When the (001) surface plane of Co2Si3 (space group P-4c2, no. 116) (half a plane of CoSi2 termination above Co) is calculated with DFT-r2SCAN, the direction-averaged surface stress (tensile positive) is 5.9 N/m.

When CrSe2 (space group P-3m1) is calculated with optB88-vdW, the interlayer sliding barrier is 5.64 meV Å⁻² and the energy barrier for interlayer sliding at the more resistant gap if two exist is 5.64 meV Å⁻².

We ran r2SCAN with HSE06 band edges on an interstitial H atom in Ge7Si25 (space group P1, no. 1) (optimal growth conditions for forming the defect) and found that its defect formation enthalpy with the Fermi energy at midgap is 2.16 eV.

When B20 CoSi (space group P2_13, no. 198) is calculated with DFT-r2SCAN, the wavelength of the dip in reflectivity is 610 nm and the reflectance at the local minimum of the reflection spectrum is 41 %.

When Ba2N2Se (space group C2/c, no. 15) is calculated with r2SCAN+rVV10, the dE_g/dP is 9.1 meV/GPa, the calculated change in band gap per unit volumetric strain is -0.40 eV, the calculated V(∂E_g^dir/∂V) is -0.23 eV, the logarithmic volume derivative of the magnetic moment is 0.28 and the hydrostatic bulk modulus is 44.4 GPa.

When a defect pair of a Sc atom occupying a Hf lattice site and an interstitial Li atom in baddeleyite-type HfO2 is calculated with PBE0 (remark: some electrons of Sc_Hf–Li_i(-1) may be the host's own), the acceptor ionization energy (0/−1) is 6.06 eV.

When Bi4Ba2Sb (space group I4/mmm, no. 139) is calculated with r2SCAN+rVV10, the average partial charge on barium by Bader partitioning is 1.22 e, the average partial charge on bismuth by Bader partitioning is -0.46 e and the average partial charge on antimony by Bader partitioning is -0.60 e.

We ran r2SCAN+rVV10 on MgBrCl (space group P2_1/m, no. 11) and found that its average partial charge on magnesium by Bader partitioning is 1.73 e, its average partial charge on bromine by Bader partitioning is -0.85 e and its average partial charge on chlorine by Bader partitioning is -0.88 e.

When a neutral interstitial H atom in ordered Ga0.375Al0.625P0.25As0.75 (space group R3m, no. 160) (calculated in a cell of 48 atoms) is calculated with DFT-HSE06, the calculated largest energy gap near the Fermi level is 1.089 eV and the calculated ε(lowest unoccupied) − ε(highest occupied) is 0.000 eV.

When a defect pair of a Be atom occupying a Ga lattice site and a Zn atom occupying a Ga lattice site in GaN is calculated with DFT-HSE06, the net spin moment at charge -1 is 1 Bohr magnetons and the net spin moment at charge -2 is 0 Bohr magnetons.

We ran r2SCAN+rVV10 with HSE06 band edges on the Sc2O3(110) (Ia-3)/ScAlN2(110) (Pmc2_1) [wurtzite (10-10)] interface and found that its valence band discontinuity ΔE_v (positive if higher in Sc2O3) is -1.54 eV and its conduction band discontinuity ΔE_c (positive if higher in Sc2O3) is -0.0661 eV.

We ran r2SCAN+rVV10 on GeF2 (space group C2/c) and found that its nearest-neighbour Ge–F distance is 1.88 Å.

When Zr2C (space group P-31m, no. 162) is calculated with DFT-PBEsol, the lowest optical phonon frequency at Γ (imaginary shown as negative) is 73.05 cm^-1.

When ordered Mg0.25Cd0.75Cl2 (space group R-3m, no. 166) is calculated with r2SCAN+SOC, the SOC-induced valence-band spin splitting is 0.00 meV, the VB spin-splitting coefficient α is 0.00 eV Å, the spin splitting of the conduction band is 0.00 meV and the k-linear conduction-band spin-splitting coefficient is 0.00 eV Å.

We ran DFT-HSE06 on BiNiSr2N (space group P4/mmm, no. 123) and found that its calculated fundamental gap including spin–orbit effects is 0.00 eV.

We ran DFT-PBEsol on a Cd atom occupying a Bi lattice site in a sheet of ordered BiSbS1.5Te1.5 (substitution level 1/4) (remark: doubtful) and found that its substitutional energy is 0.24 eV.

When an Al(111) (Fm-3m) contact on Ag2SO4(001) (Fddd) is calculated with r2SCAN+rVV10 with HSE06 band edges (remark: this method failed a lab check: a barrier's change between two metals on one substrate), the Schottky barrier height for electrons is 0.808 eV and the Schottky barrier height for holes is 2.35 eV.

We ran DFT-r2SCAN on the (10-17) surface of BaB2O4 (space group R-3c) (ending in O over O (out of BO), B, BaO2, B (out of BO) and 2 O) and found that its outward relaxation of surface O atoms relative to the slab center is -0.07 Å.

When NbPd3(101) (I4/mmm)/HfSiO4(101) (I4_1/amd) is calculated with r2SCAN+rVV10, the minimum distance across the interface d_min is 2.09 Å and the dipole-induced potential shift at the interface is 1.51 eV.

When MoWV (space group C2/m, no. 12) is calculated with DFT-r2SCAN, the CIELAB lightness is 80, the a* coordinate in CIELAB color space is 1, the b* coordinate in CIELAB colour space is -1 and the C* is 1.

We ran HSE06+SOC on electrons in kalsilite (KAlSiO4) (space group P63) and found that its peak τ-scaled power factor σS²/τ at 300 K is 2.9 ×10¹⁰ W/(m K² s), its peak τ-scaled power factor σS²/τ at 600 K is 8.2 ×10¹⁰ W/(m K² s) and its peak τ-scaled power factor σS²/τ at 900 K is 15 ×10¹⁰ W/(m K² s).

We ran r2SCAN+U on a random solid solution of YVxMn1−xO3 (x = 0.75) (space group Pnma, no. 62) and found that its volume per atom is 11.3 A^3/atom.

When VTl4Se4 (space group I-42m, no. 121) is calculated with r2SCAN+rVV10, the modulus of the V atomic spin moment with SO coupling is 1.21 Bohr magnetons and the net μ_spin (SOC) is 1.00 μB per formula unit.

When Rb2Th(SH)2S2 (space group C2/m) is calculated with r2SCAN+rVV10, the nearest-neighbour H–S distance is 1.35 Å, the nearest-neighbour Th–S distance is 2.78 Å and the nearest-neighbour Rb–S distance is 3.32 Å.